Simulation summary

amorphous Ge35Sb7Te58
functional: DFT-HSE06
remark: a learned potential made the glass
calculated gap without tail states: 1.079 eV